DFT results

hexagonal NbBeSi in P-62m, #189 | r2SCAN | magnetic moment per formula unit 0.00 μB
cubic Sr26ScO27 in Fm-3m, #225 | r2SCAN0 | magnetic moment per formula unit 0.00 μB
rhombohedral Y4N3S in R-3m, #166 | r2SCAN | magnetic moment per formula unit 0.00 μB
CoCuSb2 in P-3m1 | r2SCAN (remark: the magnetic order is undecided) | magnetic moment per formula unit 0.3 μB
hexagonal Cu3In2GaO6 in P63/mcm, #193 | r2SCAN+U | magnetic moment per formula unit 0.00 μB
rhombohedral La6WO12 in R-3, #148 | PBE | magnetic moment per formula unit 0.00 μB
delafossite EuCuO2 | r2SCAN | magnetic moment per formula unit 6.0 μB
Au4Be2Bi in Cmcm | r2SCAN | magnetic moment per formula unit 0.00 μB
rhombohedral Fe12Si5 in R32, #155 | EV93 (remark: another spin order may be lower) | magnetic moment per formula unit 25.41 μB
trigonal NbTi2O6 in P-31m, #162 | TPSS | magnetic moment per formula unit 0.83 μB
rhombohedral HfNbC2 in R-3m, #166 | r2SCAN | magnetic moment per formula unit 0.00 μB
tetragonal Rh2Cu2Zn2Ge in I4/mmm, #139 | r2SCAN+rVV10 | magnetic moment per formula unit 0.00 μB
monoclinic LaNiAl in C2/m, #12 | r2SCAN | magnetic moment per formula unit 0.00 μB
orthorhombic MgVO3 in Cmcm, #63 | r2SCAN (remark: the magnetic order is undecided) | magnetic moment per formula unit 1.0 μB
monoclinic GaPH3Cl in Cm, #8 | r2SCAN+D4 | magnetic moment per formula unit 0.00 μB
ZrGe2O6 in P-31m | HSEsol | magnetic moment per formula unit 0.00 μB
monoclinic V2CdBr6 in C2/m, #12 | r2SCAN+D3(BJ)-ATM (remark: not the ground state) | magnetic moment per formula unit 6.00 μB
cubic TiTaFeRh in F-43m, #216 | BLYP (remark: another spin order may be lower) | magnetic moment per formula unit 1.38 μB
tetragonal Sr3CrO5 in I4/mcm, #140 | r2SCAN+U | magnetic moment per formula unit 0.00 μB
tetragonal MnPtO4 in I41md, #109 | PBEsol | magnetic moment per formula unit 0.00 μB
monoclinic MoFe2Pt8 in C2/m, #12 | r2SCAN | magnetic moment per formula unit 8.22 μB
Tl2O in P-3m1 | HSE06+D3 | magnetic moment per formula unit 0.00 μB
hexagonal VCrIr3Ni3 in P-6m2, #187 | LAK (remark: doubtful; another spin order may be lower) | magnetic moment per formula unit 3.92 μB
trigonal Ti9Mn3CN2 in P-3m1, #164 | r2SCAN (remark: another spin order may be lower) | magnetic moment per formula unit 8.14 μB
trigonal Li2GaC3 in P-3m1, #164 | r2SCAN+rVV10 | magnetic moment per formula unit 0.00 μB
tetragonal Nb8Re2O7 in P4/mmm, #123 | r2SCAN | magnetic moment per formula unit 0.00 μB
cubic Li2Ni3F8 in P4332, #212 | r2SCAN+U (remark: the magnetic order is undecided) | magnetic moment per formula unit 6.00 μB
orthorhombic CsRhPd3Te2 in Amm2, #38 | r2SCAN (remark: the magnetic order is undecided) | magnetic moment per formula unit 0.00 μB
hexagonal BaCu in P63/mmc, #194 | r2SCAN | magnetic moment per formula unit 0.00 μB
Ca2Pd2Zn in Immm | PBEsol | magnetic moment per formula unit 0.00 μB
TbTaO4 in C2/c | PBEsol (remark: other calculations of this phase find no net moment) | magnetic moment per formula unit 6.0 μB
orthorhombic GdTe2 in Immm, #71 | r2SCAN | magnetic moment per formula unit 0.00 μB